Computed values

At the HSE06 hybrid DFT level, Na3HoTm2S6 in C2/m (remark: 4f levels left out) shows a theoretical least direct gap of 3.68 eV.

At the HSE06 hybrid DFT level, monoclinic InCdLiSe3 in Cm shows a theoretical least direct gap of 2.04 eV and a theoretical band gap with spin-orbit coupling of 1.96 eV.